According to PBEsol, with HSE06's band energies, BaSrAuSb (P4/nmm, no. 129) (carriers: holes) has a hole mobility from full matrix elements, along the best axis of 100 cm²/(V s), a hole mobility in the basal plane, where the crystal is tetragonal, trigonal or hexagonal of 100 cm²/(V s), a weighted hole mobility, the mobility times the density-of-states mass to the power 3/2 of 190 cm²/(V s), a momentum relaxation time of holes of 19 fs, a size of the Seebeck coefficient with 10¹⁸ holes per cm³, by that model of 510 μV/K and a holes' density-of-states mass on HSE06's bands of 1.60 mₑ.
At the PBEsol, with HSE06's band energies level, SiP (P63/mmc, no. 194) (carriers: holes) shows a hole mobility from full matrix elements, along the best axis of 220 cm²/(V s), a hole mobility in the basal plane, where the crystal is tetragonal, trigonal or hexagonal of 35 cm²/(V s), a hole mobility along c, where the crystal is tetragonal, trigonal or hexagonal of 220 cm²/(V s), a weighted hole mobility, the mobility times the density-of-states mass to the power 3/2 of 180 cm²/(V s), a momentum relaxation time of holes of 28 fs and a size of the Seebeck coefficient with 10¹⁸ holes per cm³, by that model of 480 μV/K.